Calculated properties

compound; symmetry; method; result
La2Co5Ga4; Fmmm; DFT (r2SCAN); volume of the unit cell (Z = 4) 755.9 Å³
ordered Ba0.25Sr0.75O2; Immm; DFT-PBEsol; "volume of the conventional unit cell 342.5 Å³; number of atoms in the cell 24"
LaLuSc2O6; R32; MACE-MPA-0 (machine-learned potential); unit-cell volume (hexagonal axes, Z = 3) 388.6 Å³
Zn4Hg4SeSTe6; Cm; DFT-PBEsol; "cell volume V 936.6 Å³; number of formula units Z 2"
CoOsO4; C2/m; PBE+U; "cell volume 259.7 Å³; number of formula units Z 4"
TiWC; P31m; r2SCAN+SOC; "unit-cell volume 112.4 Å³; number of atoms in the cell 9"
Mg3CdSTe3; R3m; PBEsol+D3(BJ); "volume of the conventional unit cell (hexagonal axes) 721.0 Å³; number of formula units Z 3; volume per atom 30.04 Å³"
C15 ScAl2; Fd-3m; optB86b-vdW; "volume of the conventional unit cell 430.8 Å³; number of atoms in the cell 24"
Ba3ScPt4; P4/mmm; SevenNet-0 (machine-learned potential); "conventional cell volume (Z = 1) 207.8 Å³; volume per atom 25.98 Å³"
ScRuPtGa; F-43m; DFT (r2SCAN); "unit-cell volume 242.4 Å³; number of formula units Z 4; volume per atom 15.15 Å³"
Al2B4N3As3; Amm2; r2SCAN+rVV10; "unit-cell volume 364.5 Å³; number of atoms in the cell 24"
kotulskite (palladium monotelluride); P63/mmc; PET-OMAD-S (machine-learned potential); "unit cell volume 84.55 Å³; number of formula units Z 2"
RbCa4P2As; P4/mmm; DFT (r2SCAN); "unit-cell volume 274.7 Å³; number of formula units Z 1"
GaSb; Pa-3; DFT-PBEsol; "volume of the conventional unit cell 416.0 Å³; number of atoms in the cell 16"
Ag8Cd4FeSn3Se12S4; Cm; r2SCAN+rVV10; "unit cell volume 1666 Å³; number of atoms in the cell 64"
beta-tin Ge; I41/amd; GFN1-xTB (tight binding); cell volume (4 atoms) 76.90 Å³
ordered Sn0.5Si0.5O2; Cmmm; DFT (r2SCAN); "conventional cell volume 118.6 Å³; number of atoms in the cell 12"
BaPb2F6; Pnma; r2SCAN+U; "conventional cell volume (Z = 4) 596.9 Å³; volume per atom 16.58 Å³"
W3MoSe8; Pmm2; PBE+D3(BJ); "volume of the unit cell 238.1 Å³; number of formula units Z 1"
alpha-AlF3; R-3c; DFT (r2SCAN); unit cell volume (hexagonal axes, Z = 6) 256.7 Å³
silicon carbide (SiC); I-4m2; GFN1-xTB (tight binding); "volume of the unit cell 230.8 Å³; number of formula units Z 10"
Zr5TiGa2C2; Amm2; MACE-MPA-0 (machine-learned potential); "cell volume 338.3 Å³; number of formula units Z 2; volume per atom 16.92 Å³"
ScZrTe2; P-3m1; r2SCAN+rVV10; conventional cell volume (Z = 1) 97.72 Å³
Tb2CdGe2; P4/mbm; DFT (r2SCAN); cell volume (10 atoms) 224.1 Å³
InGaPAs; Pmm2; DFT (r2SCAN); "unit cell volume 290.0 Å³; number of formula units Z 3"
Mn3O4F2; P21/c; r2SCAN+U; "cell volume 185.9 Å³; number of atoms in the cell 18"
TiMo2Si2C5; P3m1; vdW-DF3-opt2; conventional cell volume (10 atoms) 118.2 Å³
CaLaIr4P4; P4/mmm; DFT (r2SCAN); "conventional cell volume (Z = 1) 170.2 Å³; volume per atom 17.02 Å³"
Rb2MnVF6; Fm-3m; r2SCAN+U; cell volume (Z = 4) 598.0 Å³
LiMgVO4; Cmcm; r2SCAN0; unit cell volume (Z = 4) 293.7 Å³
Zr2Co2Al; P4/mbm; PET-OMat-S (machine-learned potential); "volume of the conventional unit cell 161.1 Å³; number of atoms in the cell 10"
MoGaSi; P3212; PET-OMAD-S (machine-learned potential); unit cell volume (9 atoms) 126.3 Å³